{"compound": "tetragonal Ti₂Nb₂WRu₃", "space_group": "P4/mmm", "method": "r²SCAN", "D(E) averaged from about 0.4 eV below to about 0.4 eV above E_F [states/eV per atom]": 0.770, "energy per atom referenced to the P4mm-ordered phase with 17% unlike pairs [meV per atom]": 74.13}
{"compound": "tetragonal Ag₂AlO₄", "space_group": "I4₁/a", "system": "same cell size and shape as Ag₂InO₄", "method": "r²SCAN", "remark": "doubtful: the average over energy may be far from the value at the Fermi level itself, and can even change the other way", "D(E) averaged from about 0.4 eV below to about 0.4 eV above E_F [states/eV per atom]": 0.540}
{"compound": "CsCl-type CoSi", "space_group": "Pm-3m", "system": "Ti substituting for Co, 6.25% Ti", "method": "GGA-PBEsol", "D(E) averaged from about 0.4 eV below to about 0.4 eV above E_F [states/eV per atom]": 0.662, "spin polarization around the Fermi energy [%]": -25.52, "net spin magnetisation per cell [μ_B]": 6.803, "maximum atom-resolved spin moment [μ_B]": 0.727}
{"compound": "orthorhombic Ag₃Au₅Al₆", "space_group": "Amm2", "method": "GGA-PBEsol", "D(E) averaged from about 0.4 eV below to about 0.4 eV above E_F [states/eV per atom]": 0.209, "ΔH_mix relative to Au₄Al₃ (I4/mmm) and Ag₄Al₃ (I4/mmm) [meV per atom]": -18.31}
{"compound": "G-phase Ti₆Ni₇Al₁₆", "system": "neutral nickel antisite on the aluminum site (NiAl) (12-fold site), supercell of 29 atoms", "method": "LDA", "D(E) averaged from about 0.4 eV below to about 0.4 eV above E_F [states/eV per atom]": 0.495}
{"compound": "tetragonal W₂V₂Ge₃Si₅", "space_group": "P4mm", "method": "LDA", "D(E) averaged from about 0.4 eV below to about 0.4 eV above E_F [states/eV per atom]": 0.324}
{"compound": "tetragonal ScCo₂NiC", "space_group": "P4/mmm", "system": "neutral cobalt antisite on the nickel site (CoNi), supercell of 30 atoms", "method": "optB88-vdW", "D(E) averaged from about 0.4 eV below to about 0.4 eV above E_F [states/eV per atom]": 0.680}
{"compound": "Ca3Ga3Si", "space_group": "P-1", "system": "neutral Ca vacancy (8-fold site), 28-atom cell", "method": "HLE17", "D(E) averaged from about 0.4 eV below to about 0.4 eV above E_F [states/eV per atom]": 0.510}
{"compound": "Mn2FeGeN", "space_group": "I4/mcm", "system": "Si substituting for Ge, 1 in 8", "method": "r²SCAN", "remark": "doubtful: it relaxed to a cell whose proportions differ from the given one's by over 8%", "D(E) averaged from about 0.4 eV below to about 0.4 eV above E_F [states/eV per atom]": 0.575, "spin polarization around the Fermi energy [%]": -58.55, "net spin magnetisation per cell [μ_B]": 73.14, "maximum atom-resolved spin moment [μ_B]": 3.292}
{"compound": "β-ZrSi", "space_group": "Cmcm", "system": "Pb substituting for Si, 1 in 12", "method": "AM05", "D(E) averaged from about 0.4 eV below to about 0.4 eV above E_F [states/eV per atom]": 0.371}
{"compound": "Au4GeP10", "space_group": "R3m", "system": "neutral Au vacancy (4-fold site), 30-atom cell", "method": "GGA-PBEsol", "D(E) averaged from about 0.4 eV below to about 0.4 eV above E_F [states/eV per atom]": 0.199}
{"compound": "tetragonal NiPdAuZn₃", "space_group": "I4/mmm", "method": "HSE", "D(E) averaged from about 0.4 eV below to about 0.4 eV above E_F [states/eV per atom]": 0.237}
{"compound": "orthorhombic Sr₄GaSi₃", "space_group": "Pmm2", "method": "r²SCAN", "remark": "doubtful: the average over energy may be far from the value at the Fermi level itself, and can even change the other way", "D(E) averaged from about 0.4 eV below to about 0.4 eV above E_F [states/eV per atom]": 0.326}
{"compound": "tetragonal HoSe", "space_group": "I4/mmm", "system": "uniaxial strain ε = +2% along [100]", "method": "r²SCAN", "D(E) averaged from about 0.4 eV below to about 0.4 eV above E_F [states/eV per atom]": 0.932, "maximum atom-resolved spin moment [μ_B]": 3.428, "elastic strain energy [meV per atom]": -59.40, "uniaxial stress (+ tensile, − compressive) [GPa]": 1.007}
{"compound": "trigonal Mn₂Ga₂Ge", "space_group": "P3̄m1", "system": "neutral germanium antisite on the manganese site (GeMn), supercell of 30 atoms", "method": "HSE", "D(E) averaged from about 0.4 eV below to about 0.4 eV above E_F [states/eV per atom]": 0.397, "spin polarization around the Fermi energy [%]": -21.44, "net spin magnetisation per cell [μ_B]": 34.2, "maximum atom-resolved spin moment [μ_B]": 3.651}
{"compound": "orthorhombic Sr₂PdPtSn₆", "space_group": "Amm2", "method": "r²SCAN", "D(E) averaged from about 0.4 eV below to about 0.4 eV above E_F [states/eV per atom]": 0.329, "Γ-point frequency of the computational cell's topmost phonon branch [1/cm]": 193.2, "ΔH_mix relative to SrPdSn₃ (I4mm) and SrPtSn₃ (I4mm) [meV per atom]": 0.876}
{"compound": "trigonal TaWS₂Te₂", "space_group": "P3m1", "method": "r2SCAN+D3(BJ)", "remark": "doubtful: the average over energy may be far from the value at the Fermi level itself, and can even change the other way", "D(E) averaged from about 0.4 eV below to about 0.4 eV above E_F [states/eV per atom]": 0.471}
{"compound": "tetragonal Ca₆AgAuIn₄", "space_group": "I4/mmm", "method": "SOGGA", "D(E) averaged from about 0.4 eV below to about 0.4 eV above E_F [states/eV per atom]": 0.518}
{"compound": "orthorhombic ZnVAlO₄", "space_group": "Imma", "system": "neutral vanadium antisite on the zinc site, supercell of 28 atoms", "method": "GGA-PBEsol", "D(E) averaged from about 0.4 eV below to about 0.4 eV above E_F [states/eV per atom]": 0.318, "spin polarization around the Fermi energy [%]": 95.94, "net spin magnetisation per cell [μ_B]": 11, "maximum atom-resolved spin moment [μ_B]": 1.745}
{"compound": "tetragonal YCo₂SiP", "space_group": "I4mm", "method": "MS-B86bl", "D(E) averaged from about 0.4 eV below to about 0.4 eV above E_F [states/eV per atom]": 0.532, "spin polarization around the Fermi energy [%]": 32.40, "maximum atom-resolved spin moment [μ_B]": 0.385}
{"compound": "monoclinic Mg₂Ir₃Zn₆", "space_group": "C2/m", "method": "HLE17", "D(E) averaged from about 0.4 eV below to about 0.4 eV above E_F [states/eV per atom]": 0.361}
{"compound": "tetragonal VMo₂", "space_group": "I4/mmm", "system": "neutral carbon interstitial (Cᵢ), supercell of 27 atoms", "method": "r²SCAN", "D(E) averaged from about 0.4 eV below to about 0.4 eV above E_F [states/eV per atom]": 0.527}
{"compound": "Sr2Au3Al6", "space_group": "P31m", "system": "Ca substituting for Sr, 1 in 6", "method": "r²SCAN", "D(E) averaged from about 0.4 eV below to about 0.4 eV above E_F [states/eV per atom]": 0.381}
{"compound": "MgIn9Ga2", "space_group": "P4/mmm", "system": "Zn substituting for Ga, 1 in 4", "method": "LDA", "D(E) averaged from about 0.4 eV below to about 0.4 eV above E_F [states/eV per atom]": 0.424}